Simulation summary

compound, space group, theory, remark, result
Sr2MnCmO6, P21/c, r2SCAN+U, -, ⟨q_Bader⟩(Sr) 1.62 e; ⟨q_Bader⟩(Mn) 1.99 e; ⟨q_Bader⟩(Cm) 2.21 e; ⟨q_Bader⟩(O) -1.24 e
chalcopyrite As2BeSi, I-42d, a search for surface states (r2SCAN), may differ on a face or cut of like energy, semilocal-DFT surface bandgap 0.59 eV